DFT results

- Cd3Zn2TeSe4 (space group Imm2): r2SCAN and r2SCAN+rVV10 (remark: signs depend on the cell's orientation) Pockels coefficient (r42) 3.42 pm/V, Pockels coefficient (r23) 3.38 pm/V, Pockels coefficient (r51) -2.79 pm/V, Pockels coefficient (r13) -2.57 pm/V, Pockels coefficient (r33) 0.66 pm/V
- P63/mmc WB2(0001) on Fm-3m Cu(111): r2SCAN+rVV10 work of separation 4.16 J/m², shortest distance across 2.52 Å, contact potential 0.03 eV
- Na4Fe2(PO4)3 (space group R-3c): r2SCAN+U field gradient Vzz (Fe) -8.43 ×10²¹ V/m², field gradient's asymmetry (Fe) 0.00, field gradient Vzz (P) 0.70 ×10²¹ V/m², field gradient's asymmetry (P) 0.18
- CsTcH2Br8 (space group P-1): r2SCAN+rVV10 mean electron mass 2.10 electron masses